First-principles data

At the vdW-DF-C09 level, LiCd2Ti6C3 (space group Cm) (remark: doubtful: it includes the strain energy of another functional's geometry) shows an enthalpy of mixing ΔH_mix from the R3m end members LiTi2C and CdTi2C of -19.40 meV atom⁻¹.